Computed values

formula & space group & functional & highest linear electro-optical (Pockels) coefficient [pm/V] & max. electro-optic FOM (n³r) [pm/V] & maximum n³r/ε with ε along the applied field [pm/V] \\
\hline
Ag2In2TeS3 & C2 & r²SCAN and r²SCAN+rVV10 & 6.24 & 129 & 12.0 \\
orthorhombic NaAl(CO₃)(OH)₂ & Imma, orthorhombic & DFT-r2SCAN & 0.00 & 0.00 & 0.00 \\